DFT results

DFT (PBE) gives TiIrCoAl in P4mm a cell volume V of 54.22 Å³, a number of atoms in the cell of 4 and a volume per atom of 13.56 Å³.

DFT (PBEsol) predicts that Mg2HfZrTi2O10 in Cm has a unit cell volume (32 atoms) of 393.2 Å³ and a volume per atom of 12.29 Å³.

DFT (PBEsol) predicts that MgYLa$_2$O in P4/mmm has a unit cell volume (5 atoms) of 122.2 Å³.

optB86b-vdW predicts that MgCd$_5$Se$_3$Te$_3$ in P3m1 has a conventional cell volume (12 atoms) of 379.5 Å³.

DFT (r2SCAN) predicts that Hf$_2$ZnC in R3m has a unit cell volume (hexagonal axes, 12 atoms) of 196.2 Å³.

DFT (PBEsol) predicts that TbZn$_2$Ga in Fm-3m has a unit cell volume (16 atoms) of 281.6 Å³.

DFT (r2SCAN) predicts that Ti$_3$CoS$_6$ in R-3 has a unit cell volume (hexagonal axes, Z = 3) of 495.0 Å³.

SevenNet-l3i5 (machine-learned potential) gives Cs$_2$SrF$_4$ in I4/mmm a unit-cell volume (Z = 2) of 349.3 Å³.

revPBE+D3 gives filled skutterudite CaFe$_4$Sb$_{12}$ a volume of the unit cell of 734.7 Å³ and a number of atoms in the cell of 34.

DFT (r2SCAN) gives LuZrCdTl5 in P4mm a unit cell volume (8 atoms) of 209.4 Å³.

PET-OMAD-S+D3(BJ) (machine-learned potential) gives CaAsS$_3$ in R-3 a unit cell volume (hexagonal axes, 30 atoms) of 676.2 Å³.

r2SCAN+rVV10 predicts that Tl4TeSe in P21/m has a volume of the unit cell of 376.1 Å³ and a number of formula units Z of 2.

r2SCAN+rVV10 gives SnWO$_5$ in Pnna a conventional cell volume of 327.3 Å³ and a number of formula units Z of 4.

DFT (PBE) gives GaVC2 in P63mc, no. 186 a cell volume of 100.1 Å³ and a number of formula units Z of 2.

r2SCAN+rVV10 gives ordered Sn$_{0.5}$Ge$_{0.5}$Se$_{0.25}$Te$_{0.75}$ in Pm a conventional cell volume (8 atoms) of 232.0 Å³.

DFT (PBEsol) gives AuCu3-type TmIn$_3$ a cell volume V of 94.60 Å³ and a number of formula units Z of 1.